Computed values

NaLi2TlBr6 (#146) was studied in r²SCAN+rVV10, where its valence-band hole effective mass within the ab plane equals 3.0 mₑ and its hole eff. mass (c direction) equals 4.2 mₑ.